Computed values

At the HSE06 with spin–orbit coupling level, conduction electrons in tetragonal Ag₂AlBS₄ (space group I4̄) shows a peak τ-scaled power factor σS²/τ at 300 K under the constraint abs(S) ≥ 100 μV K⁻¹ of 2.5 ×10¹⁰ W/(m K² s), a peak τ-scaled power factor σS²/τ at 600 K under the constraint abs(S) ≥ 100 μV K⁻¹ of 12 ×10¹⁰ W/(m K² s) and a peak τ-scaled power factor σS²/τ at 900 K under the constraint abs(S) ≥ 100 μV K⁻¹ of 35 ×10¹⁰ W/(m K² s).

At the r²SCAN with spin–orbit coupling level, holes in tetragonal CuInSe₂ (space group P4̄m2) (remark: The undoped crystal's own electrons and holes change the coefficient by 10 μV/K or more up to 10¹⁹ per cm³ at 300 K, up to 10²⁰ at 600 K and up to 10²⁰ at 900 K, and the second set's often at heavier doping and lower temperature too. Those values, of which some even have their sign reversed, hang on the gap, and on giving electrons and holes the same relaxation time. r2SCAN usually makes a gap too narrow) shows a peak τ-scaled power factor σS²/τ at 300 K under the constraint abs(S) ≥ 100 μV K⁻¹ of 13 ×10¹⁰ W/(m K² s).